Simulation summary

crystal; symmetry; case; theory; remark; γ_surf [J m-2]; observed
AgBa₄GeHgSb; R3m; (0001) face; DFT (r2SCAN); may be polar; 0.5; -
Nb-V-Mo compound NbV₆Mo₂; C2/m; (100) face, film thickness 9.1 Å; hybrid DFT (HSE06); doubtful: it includes the strain energy of another functional's geometry; 2.9; -
Ir-Co compound Ir₃Co; R-3m; (11-20) face, film thickness 6.7 Å; MACE-MPA-0 (machine-learned potential); -; 2.7; -
Nb-Mo compound Nb₄Mo; I4/m; (110) face, film thickness 10.3 Å; DFT (LDA); doubtful: it includes the strain energy of another functional's geometry; 2.9; -
nickel zinc germanide (Ni₄Zn₃Ge); I4/mmm; (116) face, treated as non-magnetic; DFT (r2SCAN); -; 1.5; -
francium manganese chloride (Fr₄MnCl₆); R-3c; (01-12) face, treated as non-magnetic; r²SCAN+U+rVV10; -; 0.3; -
MgCd4Te5; I-4; (310) surface; DFT (r2SCAN); -; 0.4; -
Ta-Pt compound Ta₅Pt; C2/m; (110) face, film thickness 6.3 Å; DFT (PBEsol); -; 3.0; -
barium magnesium silicide (BaMg₄Si₃); P4/mmm; (102) face, terminated by Mg over Si; DFT (r2SCAN); -; 0.8; -
RbKCl2; Fm-3m; (110) surface, 10.8 Å film; PBEsol+D3; doubtful: it includes the strain energy of another functional's geometry; 0.4; -
N₁₀Si₃Sn₂Zn₅; I-4; (312) face; r²SCAN+rVV10; may be polar; 2.6; -
Cs₃O₃Sb; P2₁3; (100) face, terminated by O over Cs, SbO and O; r²SCAN+rVV10; -; 0.5; -
thallium gold protactinium fluoride (Tl₁₁AuPa₄F₃₂); P1; (01-1) face; DFT (r2SCAN); -; 0.2; -
Sc-Zn-Al compound Sc₄ZnAl₃; R-3m; (01-12) face; DFT (r2SCAN); -; 1.6; -
Pt-Ag compound Pt₇Ag₅; P2/m; (100) face, film thickness 5.9 Å; EAM (force field); -; 2.1; -
titanium vanadium carbide (TiV₂C₂); R-3m; (11-20) face, film thickness 5.9 Å; MACE-MPA-0 (machine-learned potential); -; 2.9; -
Ag-Cu compound AgCu₆; Immm; (100) face, film thickness 6.6 Å; DFT (r2SCAN); -; 1.6; -
BrCs₂NO₃; Pnma; (100) face; r²SCAN+rVV10; -; 0.2; -
Fe-Co compound Fe₅Co₄; I4/mmm; (100) face; DFT (r2SCAN); -; 2.9; -
sodium beryllate (Na₂BeO₂); I-42d; (103) face; DFT (r2SCAN); -; 0.2; -
Sr2La4Sn3O2; I4/mmm; (101) surface, 14.5 Å film; r²SCAN+rVV10; -; 0.9; -
Ba8CrRh7F40; P-1; (100) surface; DFT (r2SCAN); -; 0.5; -
Sr-Mg-Au compound SrMg₂Au; Cmcm; (110) face, film thickness 16.4 Å; DFT (PBEsol); -; 0.8; -
copper gallium telluride (Cu₃GaTe₄); I-42m; (111) face; r²SCAN+rVV10; -; 0.6; -
AgCa₃CoFe₃O₁₂; R3; (01-18) face; DFT (r2SCAN); -; 0.9; -
calcium lanthanum platinum oxide (CaLa₂PtO₆); P2₁/c; (11-2) face; r²SCAN+rVV10; may be polar; 1.7; -
O₅Si₂Sn; Pnna; (010) face; DFT (r2SCAN); -; 0.2; -
Nb5SiSb2; Pnma; (111) surface; r²SCAN+rVV10; -; 1.6; -
Bi3TaO7; C2221; (110) surface, ending in half a plane of O over Bi, Bi, half a plane of O and O; DFT (r2SCAN); -; 0.5; -
Zn3Ti2O7; Cmc21; (401) surface; DFT (r2SCAN); -; 1.2; -
gold (Au); R-3m; (0001) face, film thickness 4.8 Å; r²SCAN+SOC; -; 0.9; Au (Fm-3m): mean surface energy 1.4 J/m² (solid-vapor)
Gd-Ag-Cd compound GdAg₄Cd; F-43m; (211) face; DFT (r2SCAN); -; 1.1; -